Simulation summary

compound, space group, functional, bulk elastic modulus [GPa]
TiBe, Pm-3m, DFT-PBEsol, 132
In5RhYb, P4/mmm, DFT-r2SCAN, 72
SiSn3Zr5, P6_3/mcm, DFT-r2SCAN, 117
Mn13Al4Sb2Si2O28, C2/m, r²SCAN+U, 143
CsIn2, Imma, DFT-PBEsol, 21
Cu2Fe5O24P6, P-1, r²SCAN+U, 121
BCo3Zr, Pm-3m, GAM, 216
Sr2CuSb, Fm-3m, DFT-PBEsol, 39
Ag8SiS6, Pna21, DFT-r2SCAN, 50
AlFeGe, I4mm, DFT-r2SCAN, 134
Na2CaHgSb2, Pmc21, r²SCAN+rVV10, 35
As4Pd3Sr2Ti, P-4m2, DFT-r2SCAN, 90
O8SrThV2, I-4m2, DFT-r2SCAN, 119
EuRbS4Si, P2_12_12_1, r²SCAN+rVV10, 24
tricobalt boride, Cmcm, DFT-r2SCAN, 244
gadolinium pyrosilicate, C2/m, DFT-PBEsol, 137
sodium monouranate, Pbam, r²SCAN+rVV10, 70
half-Heusler lithium zinc arsenide, -, DFT-r2SCAN, 61
ZrVMoGa4, I-4m2, DFT-r2SCAN, 155
Ru2ScZr2, Cmcm, DFT-r2SCAN, 142
InO2W, R-3m, DFT-r2SCAN, 117
ZnCrN2, I-42d, DFT-r2SCAN, 184
IrP2Y, I-4m2, DFT-PBEsol, 146
KAg2VS4, I-42m, DFT-r2SCAN, 39